Within r2SCAN+U, Na₂UBr₆ [P3̄m1, #164] is found to have a mean Bader basin volume V_Bader of Na of 9.8 Å^3, a mean Bader basin volume V_Bader of U of 20.3 Å^3 and a mean Bader basin volume V_Bader of Br of 42.3 Å^3.